Within r2SCAN, LaNi2Sb2 (space group P4/nmm) is found to have a cell volume V of 202.9 Å³, a number of formula units Z of 2 and a volume per atom of 20.29 Å³.

Within MACE-MPA-0 (machine-learned potential), Ba2SrZr3O9 (space group Cmmm) is found to have a cell volume V of 456.1 Å³ and a number of atoms in the cell of 30.